Computed values

Crystal; Symmetry; Theory; Remark; Result
B2 lanthanum phosphide; -; PBEsol+D3; -; "cell volume V 45.45 Å³; number of atoms in the cell 2"
monoclinic Cu2 S2 Se2 Si1 Zn1; #5; r2SCAN+rVV10; -; cell volume V (16 atoms) 307.5 Å³
HfVSn; I4/mmm; hybrid DFT (HSE06); -; cell volume V (12 atoms) 228.3 Å³
TlNbO4; P2/c; DFT (r2SCAN); -; "cell volume V 154.0 Å³; number of atoms in the cell 12"
Tl5Mg3Cl12; P-62m; r2SCAN+rVV10; -; "cell volume V (20 atoms) 517.2 Å³; volume per atom 25.86 Å³"
BaGa2GeS6; P1; DFT (r2SCAN); -; cell volume V (10 atoms) 236.7 Å³
MoSeTe; P3m1; DFT (LDA); -; "cell volume V 265.5 Å³; number of atoms in the cell 12"
tetragonal Cd2 Pd9 Ta1; #123; DFT (r2SCAN); -; cell volume V (Z = 1) 188.2 Å³
Mo5W4; P-3m1; DFT-PBEsol; -; "cell volume V 139.3 Å³; number of atoms in the cell 9"
hexagonal Al4 Ge2 La3; #189; DFT-PBEsol; -; cell volume V (Z = 1) 201.3 Å³
tetragonal Ag3 Pt2; #139; EAM (force field); -; "cell volume V (10 atoms) 156.7 Å³; volume per atom 15.67 Å³"
rhombohedral Li1 O2 Ta1; #166; DFT (r2SCAN); -; "cell volume V (hexagonal axes) 229.9 Å³; number of atoms in the cell 24"
cubic iridium triarsenide (IrAs3); #204; DFT (r2SCAN); -; "cell volume V 617.3 Å³; number of atoms in the cell 32"
K2Pb(SeO4)2; R-3m; r2SCAN+rVV10; -; cell volume V (hexagonal axes, Z = 3) 579.9 Å³
orthorhombic KTO (KTaO3); #62; MACE-MPA-0 (machine-learned potential); doubtful; "cell volume V 314.1 Å³; number of formula units Z 4"
cubic Al1 Ni2 Ti1; #225; PET-OMat-S (machine-learned potential); -; "cell volume V 204.0 Å³; number of atoms in the cell 16"
Mn2Ga2O5; Ima2; PBE+U; -; "cell volume V (Z = 4) 410.4 Å³; volume per atom 11.40 Å³"
rhombohedral Al2 O6 Sn1 Sr1; #148; DFT-PBEsol; -; "cell volume V (hexagonal axes) 397.5 Å³; number of atoms in the cell 30"
monoclinic Ca2 I1 N2; #15; DFT (r2SCAN); -; "cell volume V 402.1 Å³; number of atoms in the cell 20"
monoclinic P3 Sb1 Ti1; #6; DFT-PBEsol; -; cell volume V (5 atoms) 90.94 Å³
orthorhombic Si4 Ta1 Ti1; #38; DFT (r2SCAN); -; "cell volume V 173.4 Å³; number of atoms in the cell 12"
hexagonal niobium phosphide (NbP); #194; PET-OMAD-S (machine-learned potential); -; "cell volume V 62.25 Å³; number of atoms in the cell 4"
orthorhombic Na2 Te2 Zn1; #72; r2SCAN+rVV10; -; cell volume V (Z = 4) 564.4 Å³
trigonal Al1 N3 Y2; #164; DFT-PBEsol; -; cell volume V (Z = 1) 73.76 Å³
monoclinic Be2 Cd1 Mg3 Te6; #8; PET-OMat-S (machine-learned potential); -; "cell volume V 731.6 Å³; number of formula units Z 2"
hexagonal niobium monoselenide (NbSe); #194; rMS-RPBEl; -; "cell volume V 70.26 Å³; number of formula units Z 2"
orthorhombic Pt2 Si1 Sn1; #31; DFT (r2SCAN); -; "cell volume V 138.2 Å³; number of formula units Z 2"
CsRbTc2F12; R-3m; DFT-PBEsol; -; "cell volume V (hexagonal axes) 826.8 Å³; number of formula units Z 3"
orthorhombic Hf1 Na2 Rb2 S4; #21; DFT (r2SCAN); -; "cell volume V 585.9 Å³; number of atoms in the cell 18; volume per atom 32.55 Å³"
TiWSi4; F222; PET-OMAD-S (machine-learned potential); -; "cell volume V (24 atoms) 324.3 Å³; volume per atom 13.51 Å³"
tetragonal Ca11 Cu1 O16 Sr4; #139; r2SCAN0; -; cell volume V (64 atoms) 915.8 Å³
NaVO2(IO3)2·H2O; P21; r2SCAN+rVV10; -; cell volume V (Z = 2) 383.1 Å³